DFT results

* PdAsS (Pmn2_1): r²SCAN volume of the unit cell (Z = 2) 110.8 Å³